Calculated properties

r²SCAN predicts that Sc7Sb [Fm-3m] has a total spin mag. moment incl. SO coupling of 3.04 μB per formula unit. r2SCAN+rVV10 predicts that Nb1 Te4 Zr1 [P2/m, #10] has a total spin mag. moment incl. SO coupling of 0.05 μB per formula unit.